ordered Ga₀.₅Al₀.₅O in No. 166, ε_[11̄00] = +2.4%, uniaxial / DFT-PBEsol / computed band gap Eg: 0.00 eV